Q: What does PET-OMat-S (machine-learned potential) give for TaCr2 (space group Fd-3m) (+0.75% biaxial strain in the (111) plane)?
A: The energy difference ΔE with respect to the unstrained lattice is 1.612 meV atom⁻¹ and the average in-plane stress (tensile positive) is 2.456 GPa.

Q: What does MACE-MPA-0 (machine-learned potential) give for Al6TiZr (space group P4/mmm)?
A: The mean atomic volume is 16.4 Å³ per atom.